We ran r2SCAN+U on FrNpBr6 [R-3m] and found that its formation energy is -1.50 eV per atom.